r²SCAN gives Pt3Sn2Ge2 (space group C2/m) a ΔE_f of -0.4 eV atom⁻¹.
r2SCAN+rVV10 predicts that P4/mmm TiAl(101) on top of P-3m1 Ba5Nb4O15(0001) (remark: this method failed a lab check: work of separation) has a work of separation of 1.28 J/m2.
r²SCAN predicts that Co25Al4 (space group I-43m) has a mean atomic volume of 11 Å^3/atom.
r2SCAN with HSE06 band edges predicts that a N vacancy defect (VN) in barium nitride hydride (Ba2NH) (space group R-3m) (optimal growth conditions for forming the defect) (remark: further charges may be stable) has a ΔE_f(q = +3) with the Fermi energy at the VBM of -2.96 eV, a ΔE_f(q = +2) with the Fermi energy at the VBM of -2.53 eV and a ΔE_f(q = +1) with the Fermi energy at the VBM of -1.08 eV.
r²SCAN predicts that HfZrBiP (space group P6_3mc) has a spectral position of the reflectivity minimum of 460 nm and a reflectivity at the bottom of the spectral dip of 44 %.
HSE gives Cs2LiLaF6 (space group Fm-3m) a calculated minimum direct band gap of 9.41 eV and a calculated band gap with SOC of 9.13 eV.
r²SCAN predicts that Y3Si3O10F (space group P2_1/c) has an Y 4d PDOS per atom integrated over occupied states of 1.1, a centre of gravity of the occupied Y 4d states with respect to the top of the valence band of -2.89 eV, a Si 3p PDOS per atom integrated over occupied states of 0.9, a centre of gravity of the occupied Si 3p states with respect to the top of the valence band of -3.96 eV, an O 2p PDOS per atom integrated over occupied states of 5.1 and a centre of gravity of the occupied O 2p states with respect to the top of the valence band of -2.27 eV.
r²SCAN gives TiTaPd4 (space group P4/mmm) a real part of the relative permittivity at 633 nm of 18 and an optical dielectric constant (imaginary part, 633 nm) of 17.
r2SCAN + spin-orbit coupling predicts that hole carriers in K2Hg3Ge2S8 (space group C2) has a S (300 K, doping 1e+18 cm⁻³) of 471 μV/K, a S (300 K, doping 1e+19 cm⁻³) of 276 μV/K, a S (300 K, doping 1e+20 cm⁻³) of 109 μV/K and a S (300 K, doping 1e+21 cm⁻³) of 30 μV/K.
GGA-PBEsol gives ReNi2Pd2Cu3 (space group P4mm) a mean atomic volume of 12 Å^3/atom.
r²SCAN gives Nb4FeCo (space group I422) a (ρλ)_max (worst transport axis) of 20.2 ×10⁻¹⁶ Ω m².
r2SCAN+rVV10 gives Fd-3m ZnGa2O4(110) on top of P-43n Ag3PO4(110) a work of separation of 1.05 J/m2, a shortest interatomic distance across the interface of 1.85 Å and an interfacial dipole of -0.25 eV.